Within PBE, ScFe2Ge2 in I4/mmm is found to have a unit cell volume of 153.0 Å³ and a number of atoms in the cell of 10.

ordered ScHf0.5Zr0.5Sb in P-4m2 was studied in r2SCAN, where its unit cell volume equals 138.2 Å³ and its number of atoms in the cell equals 6.

Within LDA, CrSb2 in Pnnm is found to have a unit cell volume of 126.8 Å³ and a number of formula units Z of 2.

Within r2SCAN, Ca4Rh3Ir3Al2 in P-6m2 is found to have a unit cell volume (12 atoms) of 212.6 Å³.

Within LDA, KSnSb in P6_3mc is found to have a unit cell volume (Z = 2) of 206.3 Å³.

SrPdIn3 in Pnma was studied in r2SCAN, where its unit cell volume equals 500.0 Å³ and its number of formula units Z equals 4.

Al4S4BrClI2 in P1 was studied in r2SCAN+D3(BJ), where its unit cell volume equals 335.9 Å³ and its number of formula units Z equals 1.

Cd2Zn3SSe4 in C2 was studied in PBEsol, where its unit cell volume equals 476.0 Å³, its number of formula units Z equals 2 and its volume per atom equals 23.80 Å³.

Within SevenNet-0 (machine-learned potential), LiLaTe2O8 in I-4 is found to have a unit cell volume of 336.9 Å³, a number of atoms in the cell of 24 and a volume per atom of 14.04 Å³.

Within PBEsol, NiSi2 in Fm-3m is found to have a unit cell volume (12 atoms) of 156.6 Å³ and a volume per atom of 13.05 Å³.

Within r2SCAN, CaMnF6 in R-3 is found to have a unit cell volume (hexagonal axes) of 331.9 Å³ and a number of atoms in the cell of 24.

Within r2SCAN+U+rVV10, Co2VO4 in I4_1/amd is found to have a unit cell volume (Z = 4) of 291.2 Å³ and a volume per atom of 10.40 Å³.

SrFe3O6 in C2/m was studied in r2SCAN, where its unit cell volume (20 atoms) equals 269.6 Å³.

Y3NiHfN5 in C2/m was studied in r2SCAN, where its unit cell volume equals 512.4 Å³, its number of atoms in the cell equals 40 and its volume per atom equals 12.81 Å³.

Within r2SCAN+rVV10, samarium(III) telluride (Sm2Te3) in Immm is found to have a unit cell volume (10 atoms) of 368.0 Å³ and a volume per atom of 36.80 Å³.

La3PtSn in Pnma was studied in r2SCAN, where its unit cell volume (20 atoms) equals 627.6 Å³.